DFT results

| Crystal | Symmetry | Functional | Static dielectric constant κ |
|---|---|---|---|
| Ba2OSe | P4/nmm | r2SCAN and r2SCAN+rVV10 | 18.4 |